DFT results

r²SCAN+rVV10 predicts that SrSnTe2 (space group P21/c) has a band centre from the valence band top (filled shells, Te 5p) of -2.32 eV.

r²SCAN+rVV10 gives Cs2KYBr6 (space group P21/c) a band centre from the valence band top (filled shells, Br 4p) of -0.82 eV.

r²SCAN+rVV10 predicts that Sb2Te2Se (space group R3m) has a band centre from the valence band top (filled shells, Te 5p) of -2.80 eV, an electrons per atom (filled shells, Se 4p) of 4.4 and a band centre from the valence band top (filled shells, Se 4p) of -2.97 eV.

r²SCAN+rVV10 gives Y2Ag2TeSe3 (space group Cm) a band centre from the valence band top (filled shells, Te 5p) of -2.52 eV, an electrons per atom (filled shells, Se 4p) of 4.8 and a band centre from the valence band top (filled shells, Se 4p) of -3.01 eV.